Calculated properties

Q: What does SevenNet-l3i5 (machine-learned potential) give for Hf₂Zr₄Pt₃AuNi₂Al₆ (Cm)?
A: The unit cell volume (36 atoms) is 629.5 Å³.

Q: What does DFT-LDA give for alpha-trisilicon tetranitride?
A: The unit cell volume is 288.9 Å³, the number of formula units Z is 4 and the volume per atom is 10.32 Å³.

Q: What does r2SCAN+rVV10 give for CdSn₂As₂ (I4₁/amd)?
A: The unit cell volume is 591.8 Å³ and the number of formula units Z is 4.

Q: What does vdW-DF3-opt1 give for RuPtGa2 (P4/mmm)?
A: The unit cell volume is 56.10 Å³ and the number of atoms in the cell is 4.

Q: What does r²SCAN give for AgZn₄In (F4̄3m)?
A: The unit cell volume is 394.3 Å³, the number of formula units Z is 4 and the volume per atom is 16.43 Å³.

Q: What does r²SCAN give for ScZr₂Ga₂ (P4/mbm)?
A: The unit cell volume (10 atoms) is 200.3 Å³ and the volume per atom is 20.03 Å³.

Task: estimate the GGA-PBE result for MgZn₂SeTe₂ (P3m1).
Answer: unit cell volume 173.7 Å³ and number of formula units Z 1

Task: estimate the DFT-LDA result for Ni₅Ga₃ (Cmmm).
Answer: unit cell volume (Z = 2) 178.0 Å³

Task: estimate the rVV10 result for ZrSHCl (R3m).
Answer: unit cell volume (hexagonal axes) 207.6 Å³ and number of atoms in the cell 12

Q: What does PET-MAD-S 1.6 (machine-learned potential) give for CaCuO₂ (P4/mmm)?
A: The unit cell volume is 46.43 Å³ and the number of formula units Z is 1.

Task: estimate the r²SCAN result for antifluorite dicalcium silicide.
Answer: unit cell volume 367.1 Å³ and number of formula units Z 4

Q: What does HSE give for Bi₂PtO₂S₂ (Immm)?
A: The unit cell volume is 253.7 Å³ and the number of atoms in the cell is 14.

Task: estimate the GGA-PBEsol result for copper(I) gallium oxide (P3m1).
Answer: unit cell volume 47.56 Å³ and number of atoms in the cell 4

Task: estimate the r²SCAN result for Ag₂InAlO₄ (P3̄m1).
Answer: unit cell volume 102.6 Å³ and number of atoms in the cell 8

Q: What does PET-OMAD-S (machine-learned potential) give for CsCu₃STe (Cm)?
A: The unit cell volume (12 atoms) is 353.8 Å³ and the volume per atom is 29.48 Å³.

Q: What does PET-OMat-S (machine-learned potential) give for RbCN (R3m)?
A: The unit cell volume (hexagonal axes) is 208.4 Å³ and the number of formula units Z is 3.